Crystal & Theory & Volume of the conventional unit cell (Z = 4) [Å³] \\
\hline
epsilon-niobium nitride & DFT-PBE & 86.72 \\